monoclinic Mg<sub>2</sub>ScNbN<sub>4</sub> (P2/m)
functional: HSE06 with spin–orbit coupling
S (undoped, 600 K): -291 μV/K
S (undoped, 900 K): -207 μV/K

SrCa3Hf4O12 (Pm), Ca vacancy, site 1b at 0.5 0.5 0.41
functional: r2SCAN with HSE06 band edges
no-phonon line energy for electron trapping by the defect in charge state -1: 4.73 eV
relaxation energy E<sub>rel</sub> (electron capture, initial charge -1): 1.27 eV
mean phonon energy ħω for electron capture at q = -1: 51 meV
lower bound on the Huang–Rhys factor S for electron capture in charge state -1: 24.9
classical nonradiative multiphonon (NMP) barrier for electron capture in charge state -1: 2.36 eV
E<sub>em</sub> (radiative e⁻ capture, initial charge -1): 3.46 eV

orthorhombic Ca<sub>6</sub>Cu<sub>2</sub>Sn (Immm)
functional: r2SCAN
worst-axis resistivity scaling figure of merit ρ<sub>0</sub> × λ: 54.8 ×10⁻¹⁶ Ω m²

V2CrS4Se2 (P3m1), +2.25% biaxial strain in the (0001) plane, other dimensions held
functional: rev-vdW-DF2
density of states N(E) averaged over approximately E<sub>F</sub> ± 0.2 eV: 0.468 states/eV per atom
spin polarisation near the Fermi level: -47.21 %
maximum local spin moment: 0.740 μB
strain energy: 11.17 meV/atom
mean biaxial stress (tension positive): 4.394 GPa